DFT results

Compound  Space group  System  Method  Total magnetic moment per atom [μ_B/atom]
F7 K3 Pa1  Cm  -  r2SCAN  0.09
Mn1 S1 Te1  P2/m  -  r2SCAN+rVV10  1.05
Ba1 F5 La1  C2/c  -  r2SCAN  0.00
Ir1 Y3  Cmcm  -  r2SCAN  0.09
Be1 Mg1 Se2  I$\bar{4}$2d  -  HSE06  0.00
Ca1 La2 Y1  R3m  -  r2SCAN  0.00
Au5 Ca6  Immm  -  r2SCAN  0.00
N3 Sc1 Ti2  I4/mmm  -  r2SCAN  0.00
Na3PuBr6  R3  -  r2SCAN+U  0.50
uranium monobismuthide  R$\bar{3}$m  -  r2SCAN+rVV10  1.47
Co1 Fe3 Si4  R3  (0001) plane strained biaxially by +2.4%  HSE06  0.61
Li2CrInO4  C2/m  -  HSE06  0.00
Cr3 N1 Sn1  Pm$\bar{3}$m  -  HSE06  0.00
Cu2 In2 S3 Te1  C2  -  HSE06  0.00
Fe3 Ni6 Pd1 Pt2  Pmm2  at 10 gigapascals  LDA  1.10
Fe2Ni3Cu  P4/mmm  -  PBEsol  1.10